Computed values

Formula; Symmetry; Case; Theory; Remark; Result
tetragonal AuPt5; P4/mmm; 5 GPa; EAM (force field); -; volume 16 Å³/atom
AlGa2PO7; Cm; -; DFT (PBEsol); doubtful; hole mass (harmonic mean over directions) 2.634 m_e
tetragonal F5Nb; P4/n; -; EV93; doubtful; mean electron effective mass 3.90 m_e
orthorhombic GaIn3Se3Te; Pmn2_1; neutral Ga self-interstitial, 32-atom supercell; r2SCAN+D3(BJ)-ATM; -; "calculated widest gap near the Fermi level 0.915 eV; calculated gap between filled and empty levels 0.000 eV"
monoclinic CaCoF5; C2/c; -; r2SCAN+U; -; "energy above hull 0.0 meV/atom; density 3.24 g/cm³"
B2P2O7F2; P1; -; r2SCAN meta-GGA; -; net magnetic moment 0.0 μB/atom
Mn6Fe6CoNi2; Cm; -; r2SCAN meta-GGA; doubtful: the cell isn't fully relaxed; "density of states within about 0.4 eV of the Fermi level 0.637 states/eV per atom; spin polarisation near the Fermi level -48.83 %; largest spin moment on one atom 3.598 μB; energy of mixing from Mn2Fe2Ni and Mn2Fe2Co in the R3m structure -438.8 meV/atom"
tetragonal HfNi2Si2; I4/mmm; uniaxial strain ∥ [110]: +1%; HSE06 hybrid DFT; -; calculated band gap 0.0 eV
Pm-3m SrHg(100) on P63mc ZnS(10-10) [4H polytype]; -; -; r2SCAN+rVV10; -; "shortest distance across 2.88 Å; interface dipole -1.64 eV"
BaSrRu2Ge2; P4mm; -; r2SCAN meta-GGA; -; formation energy -0.5 eV/atom
Pt0.75Ni0.25Si; Pnma; disordered solid solution; r2SCAN meta-GGA; -; formation energy -0.6 eV/atom
monoclinic Na2C2O4N8·3H2O; C2; -; r2SCAN meta-GGA; signs depend on the cell's orientation; "second-harmonic coefficient (d16) 2.57 pm/V; second-harmonic coefficient (d22) -2.24 pm/V; second-harmonic coefficient (d14) -1.34 pm/V; second-harmonic coefficient (d23) 0.11 pm/V"
monoclinic Ba3IrSr; Cc; -; r2SCAN+rVV10; -; "magnetisation 0.012 T; spin polarisation at Fermi level 1 %"
orthorhombic B4HfMg; Immm; -; r2SCAN meta-GGA; -; "nearest neighbours (B–B) 1.79 Å; nearest neighbours (Mg–B) 2.49 Å; nearest neighbours (Hf–B) 2.50 Å"
monoclinic Ca2GeMnO6; P2_1/c; -; r2SCAN+U; -; "bulk over shear modulus 1.73; longitudinal sound speed 8.41 km/s; transverse sound speed 4.80 km/s; mean sound speed 5.34 km/s; Debye temperature 729 K; minimum lattice thermal conductivity 2.1 W/(m K)"
orthorhombic La8Rh3Ru; C222; -; r2SCAN meta-GGA; -; "shear modulus 13.8 GPa; Young's modulus 36.0 GPa; Poisson ratio 0.31; density 6.36 g/cm³; hydrostatic bulk modulus 30.6 GPa; universal anisotropy index 0.13"
RbGeBi; P63mc; -; DFT (PBEsol); -; "elastic constant C44 13.49 GPa; Poisson's ratio (Hill average) 0.269; longitudinal speed of sound in a polycrystal 2.717 km/s; transverse speed of sound in a polycrystal 1.526 km/s; elastic Debye temperature 154.2 K"
tetragonal MgN4WZn2; I-42m; Au substitutional on Mg, 1 out of 5; DFT-LDA; -; "net spin moment of the cell 0.997 μB; largest spin moment on one atom 0.298 μB"
MgC2S2O6F6; R-3; electrons; r2SCAN + SOC; -; "Seebeck coefficient at 900 K (doping 1e+18 per cm³) -641 μV/K; Seebeck coefficient at 900 K (doping 1e+19 per cm³) -443 μV/K; Seebeck coefficient at 900 K (doping 1e+20 per cm³) -247 μV/K; Seebeck coefficient at 900 K (doping 1e+21 per cm³) -83 μV/K"
orthorhombic CoTe3; Pnnm; (001) slab, slab: large; BEEF-vdW, on RPBE's structures; -; "adsorption energy of H by BEEF-vdW 0.19 eV; adsorption energy of S by BEEF-vdW -0.13 eV; adsorption energy of H less that of S by BEEF-vdW 0.32 eV"
beta-N4Si3; P6_3/m; complex of a C substitutional on Si and a Hf substitutional on Si; PBE0; "some electrons of C_Si–Hf_Si(-4) may be the host's own; C_Si–Hf_Si(-4) may not be converged; some electrons of Hf_Si(-2) may be the host's own"; binding energy (positive if they attract) (C_Si(-2) + Hf_Si(-2) → C_Si–Hf_Si(-4)) 1.61 eV
LaRhSb2; P4/nmm; (101) surface, 12.0 Å film; DFT (PBEsol); -; surface energy 0.8 J/m2
monoclinic SeTe3Zr2; Pm; two-dimensional crystal, layer number N = 1; r2SCAN+D3(BJ); -; calculated band gap 0.0 eV
orthorhombic SiZnZr; Pnma; -; r2SCAN meta-GGA; -; formation energy -0.6 eV/atom